With DFT (r2SCAN), we obtain for AgAu₂Mg₅ [Pbam] a field gradient Vzz (Ag) of -2.56 ×10²¹ V/m².

Calculations on briartite (Cu₂FeGeS₄) with DFT (r2SCAN) yield a field gradient Vzz (Ge) of 0.58 ×10²¹ V/m², a field gradient's asymmetry (Ge) of 0.12, a quadrupole coupling size (Ge) of 2.73 MHz, a highest NQR line (Ge) of 0.455 MHz, a field gradient Vzz (S) of 12.2 ×10²¹ V/m² and a field gradient's asymmetry (S) of 0.04.

Calculations on Co2Zn3Si [Fd-3m] with DFT (r2SCAN) yield a field gradient Vzz (Co) of -1.55 ×10²¹ V/m², a field gradient's asymmetry (Co) of 0.00, a quadrupole coupling size (Co) of 15.7 MHz, a highest NQR line (Co) of 3.37 MHz, a field gradient Vzz (Zn) of -6.74 ×10²¹ V/m² and a field gradient's asymmetry (Zn) of 0.51.

With DFT (r2SCAN), we obtain for Co₄Hf₃P₄ [Immm] a field gradient Vzz (Co) of 1.87 ×10²¹ V/m², a field gradient's asymmetry (Co) of 0.79, a quadrupole coupling size (Co) of 19.0 MHz and a highest NQR line (Co) of 3.79 MHz.

With r²SCAN+U, we obtain for Ba2CoMnAl2F14 [C2/c] a field gradient Vzz (Al) of -0.81 ×10²¹ V/m², a field gradient's asymmetry (Al) of 0.24, a quadrupole coupling size (Al) of 2.87 MHz and a highest NQR line (Al) of 0.852 MHz.

With r²SCAN+rVV10, we obtain for MgNi2Bi4 [Cmcm] a field gradient Vzz (Mg) of -2.90 ×10²¹ V/m², a field gradient's asymmetry (Mg) of 0.24, a quadrupole coupling size (Mg) of 14.0 MHz and a highest NQR line (Mg) of 4.15 MHz.

Calculations on CaMg₁₄MnO₁₆ [P4/mmm] with r²SCAN+U yield a field gradient Vzz (Ca) of -3.76 ×10²¹ V/m², a field gradient's asymmetry (Ca) of 0.00, a quadrupole coupling size (Ca) of 3.71 MHz, a highest NQR line (Ca) of 0.795 MHz, a field gradient Vzz (Mn) of -0.77 ×10²¹ V/m² and a field gradient's asymmetry (Mn) of 0.00.

Calculations on AlMgZnZr [Pmmm] with DFT (r2SCAN) yield a field gradient Vzz (Mg) of 1.50 ×10²¹ V/m², a field gradient's asymmetry (Mg) of 0.20, a quadrupole coupling size (Mg) of 7.20 MHz, a highest NQR line (Mg) of 2.14 MHz, a field gradient Vzz (Zr) of -2.54 ×10²¹ V/m² and a field gradient's asymmetry (Zr) of 0.60.

With r²SCAN+rVV10, we obtain for Br₃Pb₃Sb [P2₁/m] a field gradient Vzz (Sb) of -3.96 ×10²¹ V/m², a field gradient's asymmetry (Sb) of 0.41, a quadrupole coupling size (Sb) of 51.9 MHz and a highest NQR line (Sb) of 15.1 MHz.

Calculations on RbRh₃S₅ [C2/m] with DFT (r2SCAN) yield a field gradient Vzz (Rb) of -5.27 ×10²¹ V/m², a field gradient's asymmetry (Rb) of 0.66, a quadrupole coupling size (Rb) of 17.0 MHz and a highest NQR line (Rb) of 9.11 MHz.

Calculations on InMoS₂ [P6₃/mmc] with r²SCAN+rVV10 yield a field gradient Vzz (In) of 21.2 ×10²¹ V/m², a field gradient's asymmetry (In) of 0.00, a quadrupole coupling size (In) of 396 MHz, a highest NQR line (In) of 66.1 MHz, a field gradient Vzz (Mo) of -5.60 ×10²¹ V/m² and a field gradient's asymmetry (Mo) of 0.00.

Calculations on Ba₂GaNSn [P2₁/m] with r²SCAN+rVV10 yield a field gradient Vzz (N) of -2.26 ×10²¹ V/m², a field gradient's asymmetry (N) of 0.42, a quadrupole coupling size (N) of 1.12 MHz and a highest NQR line (N) of 0.956 MHz.